DFT results

fluorite IrO2; GGA-PBEsol; cell volume V (Z = 4) 117.3 Å³
CsGeTlCl6 (P312); PET-MAD-S 1.6+D3(BJ) (machine-learned potential); cell volume V 312.1 Å³; number of atoms in the cell 9; volume per atom 34.68 Å³